r2SCAN meta-GGA run on ordered NiGe₀.₂₅Si₀.₇₅ (P2₁/m), Si(2p) photoemission peak, reference: silicon, in space group 227 finished: core-level binding energy referenced to the Fermi level = 99.31 eV, BE shift = 0.52 eV, core-level binding energy shift due to initial-state effects = 0.89 eV, relaxation contribution to the binding energy shift = -0.37 eV
r2SCAN meta-GGA run on ordered W₀.₅Mo₀.₅ (Fd-3m), W(4f) photoemission peak, reference: tungsten, in space group 229 finished: core-level binding energy referenced to the Fermi level = 31.26 eV, BE shift = -0.14 eV, core-level binding energy shift due to initial-state effects = -0.08 eV, relaxation contribution to the binding energy shift = -0.06 eV
r2SCAN meta-GGA run on AlTa₇N₈ (Fm-3m), Al(2p) photoemission peak, reference: aluminium, in space group 225 finished: core-level binding energy referenced to the Fermi level = 74.15 eV, BE shift = 1.45 eV, core-level binding energy shift due to initial-state effects = 1.02 eV, relaxation contribution to the binding energy shift = 0.44 eV
r2SCAN meta-GGA run on ScCo12B6 (R-3m), B 1s core level, reference: ZrB2, in space group 191 finished: core-level binding energy referenced to the Fermi level = 187.37 eV, BE shift = -0.53 eV, core-level binding energy shift due to initial-state effects = -0.25 eV, relaxation contribution to the binding energy shift = -0.28 eV